Computed values

[DFT (r2SCAN)] NaGd(SO4)2·H2O [P3221, #154]: energy distance to the next-lowest conduction band with the same spin orientation = 0.00 eV, energy distance to the bottom of the conduction band of opposite spin = 1.90 eV, valence-band hole effective mass = 11 m0, valence band DOS mass = 13 m0, effective valence band density of states (300 K) = 1.2e+21 cm^-3, ΔE to next VB (same spin) = 0.00 eV